{"compound": "Cu2Al2TeS3", "space_group": "C2, No. 5", "system": "p-type conduction", "method": "r²SCAN + spin-orbit coupling", "Seebeck coefficient (1e+18 cm⁻³ doping, 900 K) [μV K⁻¹]": 782, "Seebeck coefficient (1e+19 cm⁻³ doping, 900 K) [μV K⁻¹]": 584, "Seebeck coefficient (1e+20 cm⁻³ doping, 900 K) [μV K⁻¹]": 388, "Seebeck coefficient (1e+21 cm⁻³ doping, 900 K) [μV K⁻¹]": 206}
{"compound": "Rb3Hg2Cl5F2", "space_group": "I4/mmm", "method": "r²SCAN+rVV10", "E_above_hull [meV atom⁻¹]": 92, "E_coh [eV/atom]": 2.78, "mass density [g/cm3]": 4.31, "E_form (SOC) [eV/atom]": -1.745}
{"compound": "VO (vanadium(II) oxide)", "space_group": "Pmmn, No. 59", "method": "GW (G0W0 from r²SCAN)", "theoretical band gap [eV]": 2.34}
{"compound": "Co10Ge3O16", "space_group": "R-3m, No. 166", "system": "600 K", "method": "r²SCAN+U", "cubic-to-harmonic force ratio in percent at classical thermal displacements": 23, "four-phonon scattering as a percentage of all scattering of heat-carrying phonons": 9, "percentage contribution of tunneling to thermal conductivity": 19}
{"compound": "PdSb2F12 (palladium hexafluoroantimonate)", "space_group": "P-1, No. 2", "system": "p-type conduction", "method": "r²SCAN + spin-orbit coupling", "remark": "The undoped crystal's own electrons and holes change the coefficient by 10 μV/K or more up to 10¹⁹ per cm³ at 600 K and up to 10²⁰ at 900 K, and the second set's often at heavier doping and lower temperature too. Those values, of which some even have their sign reversed, hang on the gap, and on giving electrons and holes the same relaxation time. r2SCAN usually makes a gap too narrow. HSE06 gives these bands a gap of 2.87 eV; The holes are so heavy that they may hop rather than move in bands, which the calculation assumes", "Seebeck coefficient (1e+18 cm⁻³ doping, 900 K) [μV K⁻¹]": -384, "Seebeck coefficient (1e+19 cm⁻³ doping, 900 K) [μV K⁻¹]": -298, "Seebeck coefficient (1e+20 cm⁻³ doping, 900 K) [μV K⁻¹]": 282, "Seebeck coefficient (1e+21 cm⁻³ doping, 900 K) [μV K⁻¹]": 190}
{"compound": "BiS2", "space_group": "C2/m", "method": "r²SCAN shifted to the HSE06 gap + spin-orbit coupling", "theoretical excess of the optical onset over the energy gap [eV]": 0.13, "direct absorption onset at α = 10 μm⁻¹ [eV]": 1.72, "direct optical absorption coefficient α at λ = 589 nm [per μm]": 25, "ideal solar conversion efficiency of a 0.5 micron thick PV cell without phonon-assisted absorption [%]": 30.5}
{"compound": "zincite (zinc monoxide)", "method": "HSEsol", "theoretical band gap [eV]": 2.37, "expt.": "band gap = 3.37 eV (wurtzite, bulk)"}
{"compound": "GaTeF", "space_group": "Pm, No. 6", "method": "r²SCAN+rVV10", "elastic stiffness constant C44 [GPa]": 21.8, "elastic stiffness constant C55 [GPa]": 9.1, "elastic stiffness constant C66 [GPa]": 24.4, "elastic stiffness constant C15 [GPa]": -8.6, "elastic stiffness constant C25 [GPa]": 1.2, "elastic stiffness constant C35 [GPa]": -9.7}
{"compound": "Ca2SrZr2O7", "space_group": "I4/mmm", "method": "HSE", "theoretical lowest direct bandgap [eV]": 5.056}
{"compound": "Sr2Ca4Te3Se3", "space_group": "C2/m, No. 12", "method": "GGA-PBEsol", "volume per atom [Å³/atom]": 29.8}
{"compound": "CdBe7S5Se3", "space_group": "P3m1, No. 156", "method": "DD-r²SCANH", "onset energy of strong light absorption (abs. coeff. 10/μm) [eV]": 5.539, "R(589 nm) [%]": 15.37, "real part of the complex refractive index at 589 nm": 2.290, "absorption index k at 589 nm": 0.000, "real part of the complex refractive index at 193 nm": 3.274, "absorption index k at 193 nm": 0.358}
{"compound": "YSn2Bi", "space_group": "P4/mmm", "method": "r²SCAN+rVV10", "volume per atom [Å³/atom]": 27.1}